Calculated properties

* NaRbO8Cl2 in R3m: PBE+D3(BJ) conventional cell volume (hexagonal axes) 645.0 Å³, number of formula units Z 3
* FeNiPt5 intermetallic in Imm2: PBEsol volume of the conventional unit cell (Z = 2) 196.3 Å³
* GaAl3As4 (gallium aluminum arsenide) in Pmm2: PBE unit cell volume 190.1 Å³, number of formula units Z 1, volume per atom 23.76 Å³
* Ti2Cr intermetallic in Cmcm: AM05 unit cell volume 174.4 Å³, number of atoms in the cell 12
* MgInCu4 intermetallic in F-43m: PET-OMat-S (machine-learned potential) cell volume (24 atoms) 351.5 Å³, volume per atom 14.65 Å³
* Ca2NiZn4Ga3 in P-4m2: r²SCAN unit cell volume (10 atoms) 181.4 Å³
* WCuNi2 in I-4m2: PBEsol unit cell volume 94.65 Å³, number of atoms in the cell 8
* AlPt in P4/mmm: HSE06 volume of the unit cell 28.79 Å³, number of formula units Z 1
* trigonal Te in P3221: PBE+D3(BJ) unit cell volume (3 atoms) 98.26 Å³
* Ba3Pd8Au intermetallic in R3m: r²SCAN unit cell volume (hexagonal axes, Z = 3) 740.9 Å³
* PbCs2ClI5 in I4mm: PET-OMat-S (machine-learned potential) unit cell volume 848.6 Å³, number of formula units Z 2
* In2TeSe in P4/mmm: MACE-MPA-0 (machine-learned potential) conventional cell volume 115.7 Å³, number of formula units Z 1
* Ta3Nb4N7 (tantalum niobium nitride) in I4/mmm: MACE-MPA-0 (machine-learned potential) volume of the conventional unit cell 308.5 Å³, number of atoms in the cell 28, volume per atom 11.02 Å³
* NaLuPd6O8 in Pm-3: r²SCAN unit cell volume 189.4 Å³, number of formula units Z 1
* ZrHfSi2O8 in I-4m2: PET-OMat-S (machine-learned potential) unit cell volume 266.0 Å³, number of formula units Z 2, volume per atom 11.08 Å³
* Ti2WRh3 in P4/mmm: SevenNet-l3i5 (machine-learned potential) unit cell volume 90.23 Å³, number of atoms in the cell 6, volume per atom 15.04 Å³
* YScNb2Ge2 (yttrium scandium niobium germanide) in P4mm: HSEsol unit cell volume (6 atoms) 117.6 Å³
* FeCoGe4 in Cmmm: PBEsol unit cell volume 195.2 Å³, number of formula units Z 2
* Rh3AgIn4 intermetallic in R-3m: r²SCAN cell volume (hexagonal axes) 411.4 Å³, number of atoms in the cell 24
* Ni3Hg2Ga intermetallic in P4/mmm: MACE-MPA-0 (machine-learned potential) unit cell volume (6 atoms) 88.18 Å³
* AlSbI6 in C2/c: r2SCAN+rVV10 cell volume 1428 Å³, number of atoms in the cell 32
* NbWVC3 in Amm2: PBEsol volume of the unit cell 122.8 Å³, number of atoms in the cell 12
* silicon carbide (SiC) in P-6m2: BEEF-vdW volume of the unit cell 59.46 Å³, number of formula units Z 2, volume per atom 14.87 Å³
* SnZn2SiN4 in Pc: r2SCAN+rVV10 volume of the conventional unit cell 187.2 Å³, number of formula units Z 2, volume per atom 11.70 Å³
* Cs2TbYS4 (cesium terbium yttrium sulfide) in P-3m1: r2SCAN+rVV10 volume of the conventional unit cell 229.4 Å³, number of atoms in the cell 8
* Ba3PbN (barium lead nitride) in Pm-3m: PBE volume of the unit cell 173.5 Å³, number of atoms in the cell 5, volume per atom 34.70 Å³
* La3Y3Zn3AlGa2 in Imm2: HISS+SOC volume of the unit cell (24 atoms) 603.6 Å³, volume per atom 25.15 Å³
* CGeSi4 in Imm2: GFN1-xTB (tight binding) unit cell volume (12 atoms) 217.1 Å³
* MnRu2Sb (manganese ruthenium antimonide) in R-3m: r²SCAN unit cell volume (hexagonal axes) 179.6 Å³, number of formula units Z 3
* Ga3Se4 (gallium selenide) in Pnnm: r2SCAN+rVV10 conventional cell volume 750.4 Å³, number of atoms in the cell 28
* RbI2Br in Pnma: r2SCAN+rVV10 unit cell volume 626.1 Å³, number of formula units Z 4
* MgGeAs2 in I-42d: OFR2 cell volume (16 atoms) 389.1 Å³